Compound & Space group & Method & Field gradient Vzz (Fr) [×10²¹ V/m²] & Field gradient's asymmetry (Fr) & Field gradient Vzz (Tl) [×10²¹ V/m²] & Field gradient's asymmetry (Tl) & Field gradient Vzz (Cl) [×10²¹ V/m²] & Field gradient's asymmetry (Cl) \\
\hline
Fr$_2$TlCl$_3$ & R$\bar{3}$c & r2SCAN+rVV10 & -5.25 & 0.00 & -4.31 & 0.00 & 3.17 & 0.31 \\